We ran r2SCAN+D3(BJ) on K2NaVO8 [#121] (remark: doubtful: the cell and its end members may not have kept one structure) and found that its mixing enthalpy with respect to I-42m K3VO8 and I-42m Na3VO8 is 24.39 meV atom⁻¹.